| Formula | Symmetry | System | experiment | Method | Work function φ [eV] |
|---|---|---|---|---|---|
| orthorhombic AcCu(101) surface | Pnma | - | - | r2SCAN | 2.42 |
| TaNbC2 | P-6m2 | (11-20) surface, 3.7 Å film | - | PBE | 3.93 |
| orthorhombic NbWS4 | Pmma | two-dimensional crystal, 1 layer thick | - | PBE | 5.90 |
| cubic MoGe(001) surface | P2_13 | slab thickness = 9.9 Å | - | PBEsol | 4.27 |
| PbSi2Ge3 | Imm2 | (010) surface, 12.2 Å film | - | PBEsol | 4.73 |
| cubic ZrN(001) surface | - | slab thickness = 20.5 Å | ZrN (Fm-3m): work function = 3.9 eV | optB88-vdW | 2.21 |
| LaZrSb | P4/nmm | (001) surface | - | PBE | 2.15 |
| tetragonal ZrSiTe(001) surface | P4/nmm | - | - | PBE | 4.72 |